First-principles data

Within r2SCAN + spin-orbit coupling, MoCoB in Pnma, no. 62 (remark: The undoped crystal's own electrons and holes change the coefficient by 10 μV/K or more up to 10²¹ per cm³ at 300 K, up to 10²¹ at 600 K and up to 10²¹ at 900 K, and the second set's often at heavier doping and lower temperature too. Those values hang on the overlap, and on giving electrons and holes the same relaxation time. r2SCAN can close a real gap. HSE06 gives these bands no gap) is found to have a n_i at 300 K of 1.2e+21 cm⁻³, a n_i at 600 K of 1.6e+21 cm⁻³ and a n_i at 900 K of 2.2e+21 cm⁻³.

Zr₃Ni₄Bi₂Sb₂ in I-42m, no. 121 was studied in HSE06 + spin-orbit coupling, where its n_i at 300 K equals 2.9e+14 cm⁻³, its n_i at 600 K equals 2.9e+17 cm⁻³ and its n_i at 900 K equals 4e+18 cm⁻³.

Within r2SCAN + spin-orbit coupling, ErS2 in P4/nmm (remark: The undoped crystal's own electrons and holes change the coefficient by 10 μV/K or more up to 10²⁰ per cm³ at 300 K, up to 10²¹ at 600 K and up to 10²¹ at 900 K, and the second set's often at heavier doping and lower temperature too. Those values hang on the overlap, and on giving electrons and holes the same relaxation time. r2SCAN can close a real gap) is found to have a n_i at 300 K of 4.5e+21 cm⁻³, a n_i at 600 K of 4.5e+21 cm⁻³ and a n_i at 900 K of 4.5e+21 cm⁻³.

Within r2SCAN + spin-orbit coupling, Ba₂CaBi₂ in Cmc2₁, no. 36 (remark: The undoped crystal's own electrons and holes change the coefficient by 10 μV/K or more up to 10¹⁸ per cm³ at 900 K, and the second set's often at heavier doping and lower temperature too. Those values hang on the gap, and on giving electrons and holes the same relaxation time. r2SCAN usually makes a gap too narrow) is found to have a n_i at 600 K of 1.4e+16 cm⁻³ and a n_i at 900 K of 4.7e+17 cm⁻³.

Within r2SCAN + spin-orbit coupling, LaAg₂BiS₄ in P2/m, no. 10 (remark: The undoped crystal's own electrons and holes change the coefficient by 10 μV/K or more up to 10¹⁹ per cm³ at 900 K, and the second set's often at heavier doping and lower temperature too. Those values hang on the gap, and on giving electrons and holes the same relaxation time. r2SCAN usually makes a gap too narrow. HSE06 gives these bands a gap of 1.05 eV) is found to have a n_i at 600 K of 4.5e+16 cm⁻³ and a n_i at 900 K of 1.2e+18 cm⁻³.

Within r2SCAN + spin-orbit coupling, CuInHfS₄ in Imma, no. 74 (remark: The undoped crystal's own electrons and holes change the coefficient by 10 μV/K or more up to 10¹⁸ per cm³ at 600 K and up to 10¹⁹ at 900 K, and the second set's often at heavier doping and lower temperature too. Those values, of which some even have their sign reversed, hang on the gap, and on giving electrons and holes the same relaxation time. r2SCAN usually makes a gap too narrow. HSE06 gives these bands a gap of 1.29 eV) is found to have a n_i at 300 K of 3.8e+14 cm⁻³, a n_i at 600 K of 3.2e+17 cm⁻³ and a n_i at 900 K of 4.4e+18 cm⁻³.

Within r2SCAN + spin-orbit coupling, Nb₂O₃ in R-3, no. 148 (remark: The undoped crystal's own electrons and holes change the coefficient by 10 μV/K or more up to 10¹⁸ per cm³ at 300 K, up to 10²⁰ at 600 K and up to 10²⁰ at 900 K, and the second set's often at heavier doping and lower temperature too. Those values hang on the gap, and on giving electrons and holes the same relaxation time. r2SCAN usually makes a gap too narrow. HSE06 gives these bands a gap of 0.49 eV) is found to have a n_i at 300 K of 1.8e+18 cm⁻³, a n_i at 600 K of 4.5e+19 cm⁻³ and a n_i at 900 K of 1.6e+20 cm⁻³.

ZnSnP14 in Pnma was studied in r2SCAN + spin-orbit coupling (remark: The undoped crystal's own electrons and holes change the coefficient by 10 μV/K or more up to 10¹⁸ per cm³ at 900 K, and the second set's often at heavier doping and lower temperature too. Those values hang on the gap, and on giving electrons and holes the same relaxation time. r2SCAN usually makes a gap too narrow. In the DFT code and without spin-orbit coupling, HSE06 gives these bands a gap of 1.88 eV), where its n_i at 900 K equals 6.2e+16 cm⁻³.

Within r2SCAN + spin-orbit coupling, MoAlB MAB phase (remark: The undoped crystal's own electrons and holes change the coefficient by 10 μV/K or more up to 10²¹ per cm³ at 300 K, up to 10²¹ at 600 K and up to 10²¹ at 900 K, and the second set's often at heavier doping and lower temperature too. Those values, of which some even have their sign reversed, hang on the overlap, and on giving electrons and holes the same relaxation time. r2SCAN can close a real gap. HSE06 gives these bands no gap) is found to have a n_i at 300 K of 1.4e+21 cm⁻³, a n_i at 600 K of 1.5e+21 cm⁻³ and a n_i at 900 K of 1.7e+21 cm⁻³.

AuSiP in R3m, no. 160 was studied in r2SCAN + spin-orbit coupling (remark: The undoped crystal's own electrons and holes change the coefficient by 10 μV/K or more up to 10¹⁹ per cm³ at 900 K, and the second set's often at heavier doping and lower temperature too. Those values hang on the gap, and on giving electrons and holes the same relaxation time. r2SCAN usually makes a gap too narrow. HSE06 gives these bands a gap of 1.34 eV), where its n_i at 600 K equals 8.5e+15 cm⁻³ and its n_i at 900 K equals 4.2e+17 cm⁻³.

Bi2SeS2 in Immm was studied in r2SCAN + spin-orbit coupling (remark: The undoped crystal's own electrons and holes change the coefficient by 10 μV/K or more up to 10¹⁹ per cm³ at 600 K and up to 10²⁰ at 900 K, and the second set's often at heavier doping and lower temperature too. Those values, of which some even have their sign reversed, hang on the gap, and on giving electrons and holes the same relaxation time. r2SCAN usually makes a gap too narrow. HSE06 gives these bands a gap of 0.41 eV), where its n_i at 300 K equals 1.8e+16 cm⁻³, its n_i at 600 K equals 1.8e+18 cm⁻³ and its n_i at 900 K equals 1.3e+19 cm⁻³.

Pd3Bi2Se2 in C2/m was studied in r2SCAN + spin-orbit coupling (remark: The undoped crystal's own electrons and holes change the coefficient by 10 μV/K or more up to 10²¹ per cm³ at 300 K, up to 10²¹ at 600 K and up to 10²¹ at 900 K, and the second set's often at heavier doping and lower temperature too. Those values, of which some even have their sign reversed, hang on the overlap, and on giving electrons and holes the same relaxation time. r2SCAN can close a real gap. HSE06 gives these bands no gap), where its n_i at 300 K equals 1.5e+21 cm⁻³, its n_i at 600 K equals 1.5e+21 cm⁻³ and its n_i at 900 K equals 1.6e+21 cm⁻³.

Within r2SCAN + spin-orbit coupling, SrZnBi₂ in I4/mmm, no. 139 (remark: The undoped crystal's own electrons and holes change the coefficient by 10 μV/K or more up to 10²⁰ per cm³ at 300 K, up to 10²¹ at 600 K and up to 10²¹ at 900 K, and the second set's often at heavier doping and lower temperature too. Those values, of which some even have their sign reversed, hang on the overlap, and on giving electrons and holes the same relaxation time. r2SCAN can close a real gap. HSE06 gives these bands no gap) is found to have a n_i at 300 K of 1.4e+20 cm⁻³, a n_i at 600 K of 2.7e+20 cm⁻³ and a n_i at 900 K of 4.3e+20 cm⁻³.

Within r2SCAN + spin-orbit coupling, AuSiAs in C2, no. 5 (remark: The undoped crystal's own electrons and holes change the coefficient by 10 μV/K or more up to 10¹⁸ per cm³ at 600 K and up to 10¹⁹ at 900 K, and the second set's often at heavier doping and lower temperature too. Those values hang on the gap, and on giving electrons and holes the same relaxation time. r2SCAN usually makes a gap too narrow. HSE06 gives these bands a gap of 0.78 eV) is found to have a n_i at 300 K of 1.6e+14 cm⁻³, a n_i at 600 K of 2.1e+17 cm⁻³ and a n_i at 900 K of 3.4e+18 cm⁻³.

GaGeS in R-3m, no. 166 was studied in r2SCAN + spin-orbit coupling (remark: The undoped crystal's own electrons and holes change the coefficient by 10 μV/K or more up to 10¹⁸ per cm³ at 600 K and up to 10¹⁹ at 900 K, and the second set's often at heavier doping and lower temperature too. Those values, of which some even have their sign reversed, hang on the gap, and on giving electrons and holes the same relaxation time. r2SCAN usually makes a gap too narrow. HSE06 gives these bands a gap of 0.67 eV), where its n_i at 300 K equals 8.9e+15 cm⁻³, its n_i at 600 K equals 5.9e+17 cm⁻³ and its n_i at 900 K equals 3.3e+18 cm⁻³.

Within hybrid DFT (HSE06), half-Heusler DyNiBi is found to have a n_i at 300 K of 7.2e+16 cm⁻³, a n_i at 600 K of 3.9e+18 cm⁻³ and a n_i at 900 K of 1.9e+19 cm⁻³.

Within r2SCAN + spin-orbit coupling, Ba₂SrCa₃Te₆ in C2/m, no. 12 is found to have a n_i at 900 K of 3e+15 cm⁻³.

Within r2SCAN + spin-orbit coupling, PdB2O4 in I-42d (remark: The undoped crystal's own electrons and holes change the coefficient by 10 μV/K or more up to 10¹⁹ per cm³ at 900 K, and the second set's often at heavier doping and lower temperature too. Those values hang on the gap, and on giving electrons and holes the same relaxation time. r2SCAN usually makes a gap too narrow. HSE06 gives these bands a gap of 2.92 eV; The holes are so heavy that they may hop rather than move in bands, which the calculation assumes) is found to have a n_i at 600 K of 3.7e+15 cm⁻³ and a n_i at 900 K of 3.6e+17 cm⁻³.

Within HSE06 + spin-orbit coupling, KYTe₂ in R-3m, no. 166 is found to have a n_i at 900 K of 2.6e+15 cm⁻³.

Within HSE06 + spin-orbit coupling, SrCaZnAsP in Cmc2₁, no. 36 is found to have a n_i at 900 K of 7.7e+15 cm⁻³.

BaSmCuS₃ in Cmcm, no. 63 was studied in r2SCAN + spin-orbit coupling, where its n_i at 900 K equals 2.5e+16 cm⁻³.

Cu₃AsSe₂S₂ in Fmm2, no. 42 was studied in r2SCAN + spin-orbit coupling (remark: The undoped crystal's own electrons and holes change the coefficient by 10 μV/K or more up to 10²¹ per cm³ at 300 K, up to 10²¹ at 600 K and up to 10²¹ at 900 K, and the second set's often at heavier doping and lower temperature too. Those values hang on the overlap, and on giving electrons and holes the same relaxation time. r2SCAN can close a real gap), where its n_i at 300 K equals 3.4e+20 cm⁻³, its n_i at 600 K equals 4.3e+20 cm⁻³ and its n_i at 900 K equals 5.8e+20 cm⁻³.

orthorhombic PdSe2 in Pbca was studied in r2SCAN + spin-orbit coupling (remark: The undoped crystal's own electrons and holes change the coefficient by 10 μV/K or more up to 10²⁰ per cm³ at 300 K, up to 10²⁰ at 600 K and up to 10²⁰ at 900 K, and the second set's often at heavier doping and lower temperature too. Those values, of which some even have their sign reversed, hang on the overlap, and on giving electrons and holes the same relaxation time. r2SCAN can close a real gap. HSE06 gives these bands a gap of 0.57 eV), where its n_i at 300 K equals 2.4e+19 cm⁻³, its n_i at 600 K equals 6.6e+19 cm⁻³ and its n_i at 900 K equals 1.3e+20 cm⁻³.

Within HSE06 + spin-orbit coupling, K₂AgBi in Cmcm, no. 63 is found to have a n_i at 600 K of 1.2e+15 cm⁻³ and a n_i at 900 K of 8.9e+16 cm⁻³.